Calculated properties

Within a dielectric-dependent hybrid+SOC, the β-Ga1.25Al0.75O3/β-Ga0.5Al1.5O3 heterojunction on a (−201) β-Ga0.5Al1.5O3 substrate (remark: this method failed a lab check: barrier for holes) is found to have a hole barrier from the first layer into the second of 0.248 eV.